Simulation summary

Crystal	Space group	Case	Theory	Result
MnRu$_{3}$Y$_{2}$	#194	-	DFT (r2SCAN)	CIE L* 81; CIELAB red-green coordinate a* 0.00; CIELAB b* 0.00; chroma C* 0.00
AlAu$_{2}$NiO$_{6}$	#15	-	r2SCAN+U	elastic constant C$_{44}$ 43.7 GPa; elastic constant C$_{55}$ 80.7 GPa; elastic constant C$_{66}$ 111 GPa; elastic constant C$_{15}$ 93.0 GPa; elastic constant C$_{25}$ 12.8 GPa; elastic constant C$_{35}$ 12.9 GPa
Y3RuSi3	C2/m	neutral Y vacancy, site 4i at 0.1 0 0.92, Y-rich	DFT (r2SCAN)	formation energy E$_{f}$ 3.30 eV
ordered LaCuAl$_{0.5}$In$_{0.5}$Ga$_{2}$	#25	-0.75% isotropic strain within the (100) plane	mBEEF	N(E) within ~0.2 eV of E$_{F}$ 0.273 states/eV per atom; ΔE vs. the undeformed cell 0.799 meV/atom; mean in-plane stress σ$_{∥}$ (positive = tensile) -1.287 GPa
Hf2Ru5SiB2	P4/mbm	99Ru Mössbauer spectrum	DFT (r2SCAN)	mean IS (vs. metallic Ru) -0.24 mm/s
CeIrGe3	I4mm	-	PET-OMat-S (machine-learned potential)	volume per atom 19.8 A^3/atom
AlKTe$_{2}$	#140	absolute temperature 300 K	r2SCAN+rVV10	lattice thermal conductivity along the a axis within a single 100 nm grain 0.91 W m⁻¹ K⁻¹; lattice thermal conductivity κ$_{L}$ of an individual 100 nm crystallite along the b axis 0.91 W m⁻¹ K⁻¹; c-axis κ$_{ph}$ within one 100 nm crystallite 3.7 W m⁻¹ K⁻¹
CuZnP4O12	C2/c	-	hybrid DFT (HSE06)	ion-clamped dielectric constant 2.69; optical refractive index 1.64; refractive index anisotropy (Δn) 0.040; optical reflectivity at photon energies below E$_{g}$ 0.059; optical polarizability 18.1 Å³ per formula unit